Within r2SCAN, YPdAgIn [F-43m] is found to have a C11 of 123 GPa, a C12 of 85.5 GPa and a C44 of 28.9 GPa. KEuPdO3 [C2/m, No. 12] was studied in r2SCAN, where its C46 equals 4.0 GPa. Within r2SCAN+rVV10, hexagonal rubidium antimonide is found to have a C11 of 23.1 GPa, a C12 of 10.6 GPa, a C13 of 3.7 GPa, a C33 of 26.3 GPa and a C44 of 4.0 GPa. Ba5Cd2Sb4O2 [C2/m] was studied in r2SCAN+rVV10, where its C46 equals 5.7 GPa. SbPO2F6 [P-1] was studied in r2SCAN+rVV10, where its C24 equals 0.8 GPa, its C25 equals -0.9 GPa, its C26 equals -1.6 GPa, its C34 equals -0.4 GPa, its C35 equals -0.6 GPa and its C36 equals 1.0 GPa. Within r2SCAN+rVV10, Ag2ScGaSe4 [I-4, No. 82] is found to have a C16 of -0.3 GPa. W6AlGe [Pm-3, No. 200] was studied in r2SCAN, where its C11 equals 544 GPa, its C12 equals 142 GPa and its C44 equals 122 GPa. Within r2SCAN, LaFe2PN [Cmcm, No. 63] is found to have a C11 of 219 GPa, a C12 of 109 GPa, a C13 of 97.3 GPa, a C22 of 272 GPa, a C23 of 51.6 GPa and a C33 of 198 GPa. Within r2SCAN, MnPdGa2 [P4/mmm, No. 123] is found to have a C11 of 179 GPa, a C12 of 61.7 GPa, a C13 of 106 GPa, a C33 of 155 GPa, a C44 of 62.8 GPa and a C66 of 53.5 GPa. EuAl2Ge [Pnma, No. 62] was studied in r2SCAN, where its C44 equals 42.0 GPa, its C55 equals 46.1 GPa and its C66 equals 58.7 GPa. CuScTiS4 [Imma] was studied in r2SCAN, where its C11 equals 149 GPa, its C12 equals 53.3 GPa, its C13 equals 65.6 GPa, its C22 equals 142 GPa, its C23 equals 72.6 GPa and its C33 equals 131 GPa. C2N3S3 [P21/c, No. 14] was studied in r2SCAN+rVV10, where its C46 equals 0.1 GPa. LaPt4Ga2Al [R-3m, No. 166] was studied in r2SCAN, where its C11 equals 240 GPa, its C12 equals 135 GPa, its C13 equals 97.3 GPa, its C33 equals 173 GPa, its C44 equals 54.4 GPa and its C14 equals 2.3 GPa. Within r2SCAN+rVV10, BaYAuTe3 [Cmcm, No. 63] is found to have a C44 of 8.5 GPa, a C55 of 21.3 GPa and a C66 of 25.6 GPa. Within r2SCAN+rVV10, Ba5P8 [C2/m, No. 12] is found to have a C44 of 25.0 GPa, a C55 of 30.6 GPa, a C66 of 23.0 GPa, a C15 of -3.3 GPa, a C25 of 8.8 GPa and a C35 of 1.2 GPa. Ca2Au2Pb [P4/mbm] was studied in r2SCAN, where its C11 equals 82.4 GPa, its C12 equals 45.8 GPa, its C13 equals 43.4 GPa, its C33 equals 66.1 GPa, its C44 equals 29.8 GPa and its C66 equals 24.9 GPa. Within r2SCAN, Mn11Ge8 [Pnma, No. 62] is found to have a C44 of 49.7 GPa, a C55 of 61.2 GPa and a C66 of 51.0 GPa. Within r2SCAN, FeRhIrAl [F-43m, No. 216] is found to have a C11 of 284 GPa, a C12 of 202 GPa and a C44 of 141 GPa. Au2Zn [I4/mmm, No. 139] was studied in r2SCAN, where its C11 equals 154 GPa, its C12 equals 133 GPa, its C13 equals 139 GPa, its C33 equals 140 GPa, its C44 equals 43.3 GPa and its C66 equals 32.7 GPa. MnSn2 (manganese distannide) [I4/mcm, No. 140] was studied in r2SCAN, where its C11 equals 117 GPa, its C12 equals 31.9 GPa, its C13 equals 24.6 GPa, its C33 equals 108 GPa, its C44 equals 36.6 GPa and its C66 equals 44.7 GPa. Within r2SCAN+rVV10, C5H12N8O8 [I-4, No. 82] is found to have a C11 of 38.7 GPa, a C12 of 12.3 GPa, a C13 of 14.2 GPa, a C33 of 25.6 GPa, a C44 of 9.5 GPa and a C66 of 21.2 GPa. Mg6AlSn [P4/mmm] was studied in r2SCAN, where its C11 equals 87.0 GPa, its C12 equals 27.3 GPa, its C13 equals 28.1 GPa, its C33 equals 87.9 GPa, its C44 equals 26.4 GPa and its C66 equals 27.3 GPa. BaLaMg10 [Pmmm] was studied in r2SCAN, where its C11 equals 76.3 GPa, its C12 equals 16.6 GPa, its C13 equals 15.6 GPa, its C22 equals 57.7 GPa, its C23 equals 22.6 GPa and its C33 equals 57.0 GPa. SnH6C2OSF2 [P-1] was studied in r2SCAN+rVV10, where its C24 equals -2.2 GPa, its C25 equals 1.3 GPa, its C26 equals -1.4 GPa, its C34 equals 0.6 GPa, its C35 equals 0.4 GPa and its C36 equals 1.4 GPa.